Q: What does r2SCAN meta-GGA give for Nb$_{2}$Ta$_{2}$BaO$_{6}$ in P4/mmm, tetragonal (remark: metallic, and in good metals electrons carry most of the heat)?
A: The bulk modulus divided by modulus of rigidity is 1.65, the longitudinal acoustic velocity is 6.58 km/s, the shear-wave speed c$_{s}$ is 3.81 km/s, the mean sound velocity v$_{m}$ is 4.23 km/s, the Debye temperature T$_{D}$ is 535 K and the κ$_{ph}$,min is 1.4 W/m·K.

Task: estimate the r2SCAN meta-GGA result for SnMo$_{5}$V$_{6}$ in Immm, orthorhombic.
Answer: atomic volume 15 Å3/atom

Task: estimate the r2SCAN meta-GGA result for Rb3NpTi2O8 in P-3m1.
Answer: net magnetic moment μ 0.1 Bohr magnetons per atom

Task: estimate the HSE06 hybrid DFT result for a CuRbO(001) slab in I4/mmm, tetragonal (top layer CuRbO, then CuRbO, from the bulk band edges).
Answer: surface IP 4.2 eV

Q: What does HSE06 + spin-orbit coupling give for a MgSe/Al$_{0.1875}$Ga$_{0.8125}$As$_{0.3125}$Sb$_{0.6875}$ heterostructure grown on InP(110)?
A: The valence band offset E$_{v}$(MgSe) − E$_{v}$(Al$_{0.1875}$Ga$_{0.8125}$As$_{0.3125}$Sb$_{0.6875}$) is -2.533 eV, the theoretical bandgap of MgSe is 3.533 eV and the theoretical bandgap of Al$_{0.1875}$Ga$_{0.8125}$As$_{0.3125}$Sb$_{0.6875}$ is 0.919 eV.

Task: estimate the MACE-MPA-0 (machine-learned potential) result for Ni$_{2}$AuSi in I4/mcm, tetragonal.
Answer: enthalpy of formation -0.2 eV atom⁻¹

Q: What does r2SCAN meta-GGA give for HfPd6Te in P4/mmm?
A: The 11 component of the elastic stiffness tensor in Voigt notation is 219 GPa, the 12 component of the elastic stiffness tensor in Voigt notation is 138 GPa, the 13 component of the elastic stiffness tensor in Voigt notation is 121 GPa, the 33 component of the elastic stiffness tensor in Voigt notation is 203 GPa, the 44 component of the elastic stiffness tensor in Voigt notation is 39.9 GPa and the 66 component of the elastic stiffness tensor in Voigt notation is 80.0 GPa.

Q: What does r²SCAN+rVV10 give for GaCuTeSe in R3m, rhombohedral?
A: The modulus of elasticity in shear is 17.7 GPa, the Young's modulus is 48.4 GPa, the Poisson's ratio (μ) is 0.37, the calculated density is 5.73 g/cm³, the bulk modulus is 61.1 GPa and the universal anisotropy factor A$_{U}$ is 2.4.